We ran DFT (r2SCAN) on monoclinic Zn2GaAsO6 (space group C2/c) and found that its formation energy per atom is -1.66 eV atom⁻¹.